Calculated properties

With r2SCAN+U, we obtain for TlCuO in Cmcm, orthorhombic a unit-cell volume of 283.3 Å³, a number of formula units Z of 4 and a volume per atom of 23.61 Å³. With PBE, we obtain for Cu2ScGaO4 in P-3m1, trigonal a unit-cell volume (8 atoms) of 98.41 Å³. Calculations on CaCoSi2 in Cmcm, orthorhombic with r2SCAN yield a unit-cell volume (Z = 4) of 265.4 Å³. Calculations on Ni3Ag6Sn2Bi in P3m1, trigonal with r2SCAN+rVV10 yield a unit-cell volume of 206.6 Å³ and a number of formula units Z of 1. With PET-OMat-S (machine-learned potential), we obtain for Cs2CaMgSb2 in P-4m2, tetragonal a unit-cell volume (6 atoms) of 243.6 Å³. Calculations on ordered Sn0.25Ge0.75S0.25Te0.75 in Pm, monoclinic with N12 yield a unit-cell volume (8 atoms) of 217.0 Å³. Calculations on Sc2TiSnO6 in P63/mcm, hexagonal with r2SCAN+rVV10 yield a unit-cell volume (20 atoms) of 294.2 Å³. Calculations on Ta3V3CN2 in P3m1, trigonal with HSE06 yield a unit-cell volume (9 atoms) of 107.4 Å³ and a volume per atom of 11.93 Å³. Calculations on ordered Rb0.5K0.5CrSe in P4mm, tetragonal with r2SCAN yield a unit-cell volume of 156.2 Å³, a number of atoms in the cell of 6 and a volume per atom of 26.03 Å³. With PBEsol, we obtain for YTa2Ge2 in I4/mmm, tetragonal a unit-cell volume of 189.7 Å³ and a number of formula units Z of 2. Calculations on AlInO3 in R3c, rhombohedral with LDA yield a unit-cell volume (hexagonal axes) of 297.1 Å³ and a number of formula units Z of 6. With r2SCAN, we obtain for Y3O4F in Cc, monoclinic a unit-cell volume of 464.3 Å³ and a number of formula units Z of 4.